Compound	Space group	System	Functional	Linear specific heat coefficient γ [mJ/(mol K²)]
Ag3CuBr8	R-3m	at 2 GPa	PBEsol+DMFT	12.44
Hf2IrRhCo2Ga2	P-4m2	-	PBEsol+DMFT	38.272
Ta₂W₂Nb	I4mm, #107	-	PBEsol+DMFT	10.635
NbZrCN	R3m, #160	-	PBEsol+DMFT	3.492
CrB₄	Immm, #71	ε_biax = +1.6% in the (001) plane	PBEsol+DMFT	1.710
CrWB₄	P6/mmm, #191	-	PBEsol+DMFT	25.716
Sr₂Rh₂Ru	Immm, #71	-	PBEsol+DMFT	37.905
LaCoNiAs₂	I-4m2, #119	uniaxial strain ∥ [001]: -3%, transverse dimensions constant	PBEsol+DMFT	14.645
MoGe2	P6222	-	PBEsol+DMFT	0.993
CrCo₃S₄	P-43m, #215	ε_biax = +1% in the (001) plane	PBEsol+DMFT	21.472
Mg₃RhPt₂In₃	P-62m, #189	-	PBEsol+DMFT	11.376
ZrTiZnGa	I-4m2, #119	-	PBEsol+DMFT	8.872